DFT results

KRbTeSe2 (Cm, no. 8) was studied in HSE06, where its total spin moment equals 0.00 μB/formula unit.